Formula	Method	Remark	Form. energy [eV/atom]
melt-quenched amorphous Si0.38Sc0.27Ta0.27Al0.08O1.35N0.4	DFT-r2SCAN	a learned potential made the glass	-2.642
amorphous Al39Ta35Si26 oxide	DFT-r2SCAN	a learned potential made the glass	-2.988
melt-quenched amorphous Ga7Ge10As42Te41 (at.%)	r2SCAN+D3	a learned potential made the glass	0.040
melt-quenched amorphous Mg0.49Si0.43La0.08O1.3N0.11	DFT-r2SCAN	a learned potential made the glass	-2.844
melt-quenched amorphous Si6Sb23Se71 (at.%)	r2SCAN+D3	a learned potential made the glass; the network and its density may be an artifact of the potential	-0.151
melt-quenched amorphous SiO2–Sc2O3 (95.8 mol% SiO2, 4.2 mol% Sc2O3)	DFT-r2SCAN	a learned potential made the glass	-2.959